DFT results

PtRhCo$_8$ [P4/m, tetragonal]; r2SCAN; unit cell volume 117.8 Å³; number of atoms in the cell 10
V$_2$O$_5$ [Fdd2, orthorhombic]; r2SCAN; volume of the unit cell 1119 Å³; number of formula units Z 8
FeRh4ZnAl2 [P4/mmm]; r2SCAN; unit-cell volume (Z = 1) 105.9 Å³
ordered Ba$_{0.5}$Sr$_{0.5}$O$_2$ [Cmmm, orthorhombic]; r2SCAN+rVV10; unit-cell volume 181.6 Å³; number of atoms in the cell 12; volume per atom 15.13 Å³
MnNiGe [R3m, rhombohedral]; r2SCAN; unit cell volume (hexagonal axes, Z = 9) 374.8 Å³
GdAu$_4$Si$_2$ [Cmmm, orthorhombic]; PBE; unit cell volume (Z = 2) 262.2 Å³
In$_2$Al$_2$NP$_3$ [Amm2, orthorhombic]; PBEsol; volume of the unit cell 317.2 Å³; number of atoms in the cell 16
Sn6Ge5Si [Cm]; PBE; unit-cell volume 712.4 Å³; number of atoms in the cell 24; volume per atom 29.68 Å³
TeAsCl [P6$_3$mc, hexagonal]; r2SCAN+D3(BJ); unit cell volume 160.7 Å³; number of atoms in the cell 6
Ca(OH)$_2$ [Cm, monoclinic]; r2SCAN+D3; cell volume V (10 atoms) 96.00 Å³
L12 Mn$_3$Ge [Pm$\bar{3}$m, cubic]; PBEsol; unit-cell volume (Z = 1) 46.39 Å³; volume per atom 11.60 Å³
WCrO$_6$ [Amm2, orthorhombic]; optB88-vdW; conventional cell volume 220.7 Å³; number of formula units Z 2
Rh$_2$AgGe [Pm$\bar{3}$m, cubic]; PBEsol; volume of the conventional unit cell 229.7 Å³; number of atoms in the cell 16
Cs$_2$ZnO$_2$ [I4/mmm, tetragonal]; PBEsol+D3(BJ); cell volume 239.0 Å³; number of atoms in the cell 10
FePtNi$_6$ [P4/mmm, tetragonal]; PBEsol; unit-cell volume (Z = 1) 89.20 Å³
FeB-type TiSi; PBE; volume of the unit cell (8 atoms) 119.3 Å³; volume per atom 14.91 Å³
Ti3Co4Pt [R-3m]; r2SCAN; cell volume (hexagonal axes, Z = 3) 302.4 Å³
Sr$_2$ZnWO$_6$ [I4/m, tetragonal]; HSE06; volume of the unit cell (20 atoms) 249.8 Å³; volume per atom 12.49 Å³
ReSSe [P$\bar{6}$m2, hexagonal]; rev-vdW-DF2; cell volume V (6 atoms) 113.2 Å³
NbCo$_2$Pt [P4/mmm, tetragonal]; r2SCAN; unit cell volume (Z = 1) 52.72 Å³; volume per atom 13.18 Å³
NiPd$_2$Sb$_4$ [Cm, monoclinic]; WC; unit cell volume (Z = 2) 290.1 Å³; volume per atom 20.72 Å³
Zr$_2$Fe$_3$Si [P6$_3$/mmc, hexagonal]; r2SCAN; unit cell volume (Z = 2) 175.6 Å³
Sc8Ru2Pt [Imm2]; r2SCAN; conventional cell volume 444.8 Å³; number of atoms in the cell 22
Fe5Co6Pt2Ni [P4mm]; EAM (force field); unit cell volume 160.7 Å³; number of atoms in the cell 14; volume per atom 11.48 Å³